Computed values

| crystal | symmetry | functional | E − E(P63/mmc) [meV atom⁻¹] |
|---|---|---|---|
| UPdSn | P6/mmm, No. 191 | optB86b-vdW | 170.7 |